Formula; Space group; Method; Net moment [μB/atom]
sodium orthovanadate (Na3VO4); P-421c; r2SCAN; 0.0
VNiSb; F-43m; r2SCAN; 0.7
Cs5Pb3F11; Ima2; r2SCAN; 0.0
Li3MgAlTe2S2; Pnma; r2SCAN; 0.0
Cs2AgSb; Cmcm; HSE06; 0.0
chalcopyrite AgFeSe2; I-42d; r2SCAN; 0.0
BaTiFeAs2; Cmme; r2SCAN; 0.4
Ca2MnOsO6; P21/c; r2SCAN; 0.1